Simulation summary

* B6Sb [R-3m, #166], neutral B-site vacancy (VB), Wyckoff site 18h, x = 0.14, y = 0.86, z = 0.53, boron-rich growth: r²SCAN unrelaxed formation energy 4.78 eV, change of net moment 1 μB
* Cd2GeSiP4 [I-4, #82], neutral Cd-site vacancy (VCd), Cd-rich chemical potential, lattice site 2c, frac. coords. [0, 0.5, 0.25]: r²SCAN unrelaxed formation energy 3.53 eV
* SrAlO(BO3) [Pccn], neutral O vacancy, site 8e at 0.03 0.54 0.72, O-rich: r²SCAN unrelaxed formation energy 6.94 eV, change of net moment 0.0 μB
* intermetallic Sr3Rh4Sn13 [Pm-3n, #223], neutral Sn-site vacancy (VSn), 2a position, fractional coordinates 0, 0, 0, tin-rich environment: r²SCAN unrelaxed formation energy 0.05 eV, change of net moment 0.0 μB
* SnNbS2 [P63/mmc], neutral Sn vacancy, Sn-rich: r²SCAN unrelaxed formation energy 0.58 eV, change of net moment 0.0 μB
* BaAgSeF [P4/nmm, #129], neutral Se-site vacancy (VSe), Se-rich growth conditions: r²SCAN unrelaxed formation energy 3.20 eV, change of net moment 0.0 μB
* two-layer pseudowollastonite (calcium metasilicate) [C2/c, #15], neutral Si-site vacancy (VSi), in the silicon-rich limit, 4e position at fractional coordinates 0, 0.84, 0.25: r²SCAN unrelaxed formation energy 15.47 eV, change of net moment 2 μB
* W [Pm-3n], neutral W vacancy, site 6c at 0.25 0 0.5, W-rich: r²SCAN unrelaxed formation energy 4.09 eV, change of net moment 0.0 μB
* double perovskite Ba2HoRuO6, neutral Ba-site vacancy (VBa), Ba-rich growth conditions: r²SCAN unrelaxed formation energy 9.17 eV, change of net moment without 4f moments 0.0 μB
* titanium tantalum carbide (TiTaC2) [R-3m, #166], neutral Ti-site vacancy (VTi), Ti-rich growth conditions: r²SCAN unrelaxed formation energy 6.90 eV, change of net moment 0.0 μB
* gallium aluminum arsenide (GaAl2As3) [Cc, #9], neutral Al-site vacancy (VAl), 4a position, fractional coordinates 0.0, 0.25, 0.5, aluminum-rich environment: r²SCAN unrelaxed formation energy 4.53 eV, change of net moment 3 μB
* Sc5AsS4 [Immm], neutral As vacancy, As-rich: r²SCAN unrelaxed formation energy 3.48 eV, change of net moment 0.0 μB
* samarium iridium silicide (Sm3Ir2Si2) [Cmcm, #63], neutral Sm-site vacancy (VSm), at (0, 0.27, 0.6), Wyckoff 8f, μ_Sm at the Sm-rich limit: r²SCAN unrelaxed formation energy 3.81 eV, change of net moment without 4f moments 0.0 μB
* CeNi2Sb2 [P4/nmm], neutral Ni vacancy, site 2a at 0.75 0.25 0, Ni-rich: r²SCAN unrelaxed formation energy 0.32 eV, change of net moment 0.1 μB
* chalcopyrite silver aluminum diselenide, neutral Al-site vacancy (VAl), Al-rich growth conditions: r²SCAN unrelaxed formation energy 5.30 eV, change of net moment 1 μB